Calculated properties

r2SCAN predicts that La$_4$Sr (space group #139) has a magnetic moment of 0.00 μB per atom. r2SCAN predicts that Ag$_2$Au$_6$Zn (space group #136) has a real permittivity ε′ at 633 nm of -15 and an absorptive part ε$_2$ of the complex permittivity for 633 nm light of 3.4. r2SCAN predicts that Ca2Pt4AgGe3 (space group P-4m2) has an imaginary part of the dielectric constant due to interband transitions at 0.5 eV of 68, an imaginary part of the dielectric constant due to interband transitions at 0.75 eV of 44, an imaginary part of the dielectric constant due to interband transitions at 1 eV of 24, an imaginary part of the dielectric constant due to interband transitions at 1.25 eV of 23, an imaginary part of the dielectric constant due to interband transitions at 1.5 eV of 22 and an imaginary part of the dielectric constant due to interband transitions at 2 eV of 13. r²SCAN+rVV10 predicts that NiSb$_2$Se$_4$ (space group #12) has a magnitude of m$_s$(Ni) with SOC of 1.30 μB.